The (11-20) surface of Zn$_{2}$Cd$_{3}$S$_{2}$Te$_{3}$ (space group #160) (film thickness 8.5 Å) was studied in DFT (PBEsol), where its surface electron affinity χ equals 3.91 eV. Within DFT (r2SCAN), Pd$_{7}$YTe$_{2}$ (space group #139) is found to have an incompressibility of 122 GPa. SiTeO$_{5}$ (space group #19) was studied in r²SCAN+rVV10, where its ρ equals 4.28 g/cc, its energy relative to competing phases equals 30 meV/atom and its atomisation energy per atom equals 4.94 eV per atom. Within r²SCAN shifted to the HSE06 gap, Ru$_{2}$Sb$_{3}$As (space group #6) is found to have a n$_{∞}$ of 4.42, a high-frequency dielectric constant ε$_{∞}$ of 19.5, a n(589 nm) of 4.82, an optical anisotropy Δn in the long-wavelength limit of 0.739, a Δn at 589 nm of 0.719 and a lowest photon energy with direct absorption coefficient α$_{dir}$ ≥ 1 μm⁻¹ of 1.08 eV. BaCu2SnS4 (space group P3121) was studied in r²SCAN+rVV10, where its enthalpy of formation equals -0.97 eV per atom. PdRuScY (space group #216) was studied in DFT (r2SCAN), where its unscreened Drude ħω_p equals 4.19 eV, its first (lowest) plasmon energy equals 11.82 eV, its −ε$_{1}$/ε$_{2}$ at 633 nm equals 0.56, its fraction of incident sunlight absorbed by an opaque specimen equals 39 %, its T$_{lum}$ (film thickness 10 nm) equals 37 % and its mean imaginary part of the interband dielectric function from 800 to 2500 nm equals 41. Within DFT (r2SCAN), BaAg2S2 (space group I4/mmm) is found to have a valence-band hole effective mass within the ab plane of 1.4 mₑ and a m$_{h}$* (∥ c) of 0.84 mₑ. Sc$_{5}$CN$_{4}$ (space group #87) was studied in DFT (r2SCAN), where its enthalpy of formation equals -1.76 eV per atom.